{"compound": "TiVGe", "space_group": "I4/mmm", "method": "r2SCAN", "cell volume V (12 atoms) [Å³]": 179.7, "volume per atom [Å³]": 14.97}
{"compound": "Co₂HfGa", "space_group": "P4/mmm", "method": "r2SCAN-L", "unit-cell volume (4 atoms) [Å³]": 53.86}
{"compound": "BaSrCaRuO₆", "space_group": "I4̄", "method": "r2SCAN", "unit-cell volume [Å³]": 281.3, "number of atoms in the cell": 20}
{"compound": "chalcopyrite CdSiP₂", "method": "LDA", "cell volume V [Å³]": 328.2, "number of formula units Z": 4}
{"compound": "Zn₆SnSe₇", "space_group": "I4/mmm", "method": "PET-OMat-S (machine-learned potential)", "unit cell volume [Å³]": 578.9, "number of atoms in the cell": 28}
{"compound": "KScTi₂O₆", "space_group": "Pmm2", "method": "PBEsol", "unit cell volume (10 atoms) [Å³]": 123.0}
{"compound": "InScAl₂Se₆", "space_group": "Cm", "method": "MACE-MPA-0+D3(BJ) (machine-learned potential)", "volume of the unit cell [Å³]": 473.6, "number of atoms in the cell": 20, "volume per atom [Å³]": 23.68}
{"compound": "BaTa4C6", "space_group": "P4/mmm", "method": "PBEsol", "unit cell volume (11 atoms) [Å³]": 162.9}
{"compound": "GdThAs2", "space_group": "R-3m", "method": "r2SCAN", "cell volume (hexagonal axes) [Å³]": 316.1, "number of formula units Z": 3, "volume per atom [Å³]": 26.34}
{"compound": "Mg₂AgF₅", "space_group": "Cmcm", "method": "HSE06", "unit cell volume [Å³]": 406.0, "number of formula units Z": 4}
{"compound": "Ta₂Nb₂Cr₃", "space_group": "P3m1", "method": "HISS", "unit cell volume [Å³]": 105.9, "number of atoms in the cell": 7}
{"compound": "chalcopyrite CdSnAs₂", "space_group": "I4̄2d", "method": "r2SCAN+D3", "cell volume V [Å³]": 446.7, "number of formula units Z": 4}
{"compound": "BeAl4B2O10", "space_group": "P-1", "method": "r2SCAN", "cell volume [Å³]": 529.0, "number of formula units Z": 4}
{"compound": "MnPd₆Ga₃", "space_group": "P2₁/m", "method": "r2SCAN", "cell volume V (Z = 2) [Å³]": 294.2}
{"compound": "Sb₂S₃", "space_group": "R3̄m", "method": "PBE+D3(BJ)", "unit-cell volume (hexagonal axes) [Å³]": 352.8, "number of formula units Z": 3}
{"compound": "SnGe₈Si₃", "space_group": "P3m1", "method": "PBEsol", "volume of the conventional unit cell [Å³]": 275.1, "number of formula units Z": 1, "volume per atom [Å³]": 22.92}